According to r2SCAN, Mg3Hg2Cd (Pmma) has a magnetic moment per formula unit of 0.00 μB.